Simulation summary

tetragonal YAlF$_{6}$ (space group P4/mmm) | SevenNet-l3i5 (machine-learned potential) | volume of the unit cell (Z = 1): 132.7 Å³ | volume per atom: 16.59 Å³
HfAlB4 (space group P6/mmm) | r2SCAN meta-GGA | unit-cell volume (6 atoms): 55.14 Å³
rhombohedral Ca$_{2}$AsI (space group R-3m) | HSE06 hybrid DFT | cell volume (hexagonal axes, 12 atoms): 375.2 Å³
tetragonal IrNi$_{2}$Cu$_{2}$Al$_{5}$ (space group P4mm) | vdW-DF-cx | unit cell volume (Z = 1): 126.4 Å³
cubic chromium ditelluride (space group Pa-3) | HSE06 hybrid DFT (remark: doubtful) | cell volume (Z = 4): 320.8 Å³
rhombohedral Rb$_{2}$KHg$_{3}$Bi$_{2}$ (space group R-3m) | DFT (PBEsol) | cell volume V (hexagonal axes): 829.9 Å³ | number of formula units Z: 3
rhombohedral SnCd$_{3}$SeTe$_{3}$ (space group R3m) | PET-OMAD-S (machine-learned potential) | unit-cell volume (hexagonal axes, Z = 3): 840.5 Å³
orthorhombic Ra(NH$_{3}$)$_{2}$(BH$_{4}$)$_{2}$ (space group Pnc2) | r²SCAN+rVV10 | volume of the conventional unit cell: 381.1 Å³ | number of atoms in the cell: 38
cubic Sr$_{2}$AgGa (space group Fm-3m) | revTPSS | unit cell volume: 463.1 Å³ | number of atoms in the cell: 16
orthorhombic Mo$_{3}$Ni$_{2}$Al$_{4}$ (space group C222) | SevenNet-l3i5 (machine-learned potential) | cell volume V: 257.6 Å³ | number of formula units Z: 2
tetragonal LaMgNiSi$_{2}$ (space group I-4m2) | r2SCAN meta-GGA | cell volume (Z = 2): 184.1 Å³
Sn2Ge3Se4Te (space group Cm) | HSE06 hybrid DFT | unit cell volume (20 atoms): 525.8 Å³ | volume per atom: 26.29 Å³
wurtzite beryllium selenide (space group P6$_{3}$mc) | DFT (PBEsol) | volume of the unit cell (Z = 2): 67.76 Å³
orthorhombic PbSnTe$_{2}$ (space group Amm2) | rVV10 | volume of the unit cell (Z = 2): 275.8 Å³
monoclinic scandium(III) sulfide (space group C2/m) | HSE06 hybrid DFT | conventional cell volume (20 atoms): 424.8 Å³
trigonal PdCuInBi (space group P3m1) | optB88-vdW | unit cell volume (4 atoms): 87.31 Å³ | volume per atom: 21.83 Å³
WCoIr2 (space group Cmcm) | r2SCAN meta-GGA | volume of the conventional unit cell (Z = 4): 218.9 Å³
Cd3PClI2 (space group Pm) | HSE12s | volume of the unit cell: 243.0 Å³ | number of atoms in the cell: 7
Zr4SnC2Sb (space group Amm2) | DFT (PBEsol) | cell volume (16 atoms): 280.9 Å³
trigonal RbK₇ZnSn (space group P3m1) | r2SCAN meta-GGA | cell volume V: 640.2 Å³ | number of atoms in the cell: 10
hexagonal AuIn$_{3}$ (space group P6$_{3}$/mmc) | DFT (PBEsol) | unit-cell volume (Z = 2): 186.1 Å³
tetragonal Mg$_{2}$CdZnSe$_{4}$ (space group P-4m2) | DFT (PBEsol) | unit cell volume: 205.1 Å³ | number of atoms in the cell: 8
monoclinic cesium copper trichloride (space group C2/m) | r²SCAN+rVV10 | unit cell volume: 522.6 Å³ | number of atoms in the cell: 20
Ca2SrWO6 (space group C2/m) | SCAN+rVV10 | volume of the unit cell (20 atoms): 279.1 Å³